MnCsS3 (P-1, #2)
functional: r2SCAN+rVV10
shortest S–S distance: 2.06 Å
Mn–S nearest-neighbor distance: 2.25 Å
Cs–S nearest-neighbor distance: 3.46 Å

Ge2As2Se5 (P-3m1, #164)
functional: r2SCAN+rVV10 shifted to the HSE06 gap
ordinary index no at 589 nm (E ⊥ c): 4.73
refractive index along the c axis at 589 nm: 6.51

GaN, defect pair of Ge at the Ga position and Mg at the Ga position
functional: DFT-HSE06
total magnetic moment in charge state 0: 0 μ_B

Ge2Sb2Te5 (Cm, #8), hole carriers
functional: HSE06 + SOC
thermoelectric power (TEP) at 300 K with doping of 1e+18 per cubic centimetre: -23 μV K⁻¹
thermoelectric power (TEP) at 300 K with doping of 1e+19 per cubic centimetre: -10 μV K⁻¹
thermoelectric power (TEP) at 300 K with doping of 1e+20 per cubic centimetre: 65 μV K⁻¹
thermoelectric power (TEP) at 300 K with doping of 1e+21 per cubic centimetre: 43 μV K⁻¹

CuNdSi (P4/nmm, #129)
functional: BEEF-vdW
remark: doubtful: the cell isn't fully relaxed
DOS within ~0.2 eV of EF: 2.058 states/eV per atom
near-EF spin polarization: 80.87 %
highest spin moment of any atom: 3.229 μ_B

BeCu (P63/mmc, #194)
functional: DFT-r2SCAN
ΔHf: -0.06 eV per atom

Mn4OF6(2 0 1) (P42/nmc, #137), outermost layer 3 F, subsurface O, 3 F and 4 Mn, from the bulk band edges
functional: DFT-HSE06
conduction band minimum below the vacuum level: 2.29 eV

InMg2Ca (F-43m, #216)
functional: DFT-r2SCAN
unscreened Drude plasma frequency ħω_p: 5.45 eV
lowest plasmon energy ħω_pl: 11.07 eV
interband transition threshold: 0.69 eV
LSPR quality factor −ε′/ε″ (λ = 633 nm): 0.42
solar absorptance of an opaque sample: 33 %
fraction of daylight transmitted by a 10-nm-thick film: 16 %

AlCr3VSe8 (R3m)
functional: DFT-HSE06
calculated E_gap: 0.25 eV

La2BaO4 (C2/c, #15)
functional: DFT-r2SCAN
La–O nearest-neighbor distance: 2.28 Å
Ba–O nearest-neighbor distance: 2.57 Å

Ag3NpI2Br6 (C2/m)
functional: r2SCAN+U
Ag 4d PDOS per atom integrated over occupied states: 9.8
occupied Ag 4d band center relative to the Fermi level: -2.95 eV
Np 6d PDOS per atom integrated over occupied states: 2.2
Np 5f PDOS per atom integrated over occupied states: 3.8
occupied Np 5f band center relative to the Fermi level: -1.95 eV
I 5p PDOS per atom integrated over occupied states: 5.3

Al2Se5 (C2/m, #12), hole carriers
functional: r2SCAN + SOC
thermoelectric power (TEP) at 600 K with doping of 1e+18 per cubic centimetre: 617 μV K⁻¹
thermoelectric power (TEP) at 600 K with doping of 1e+19 per cubic centimetre: 420 μV K⁻¹
thermoelectric power (TEP) at 600 K with doping of 1e+20 per cubic centimetre: 238 μV K⁻¹
thermoelectric power (TEP) at 600 K with doping of 1e+21 per cubic centimetre: 101 μV K⁻¹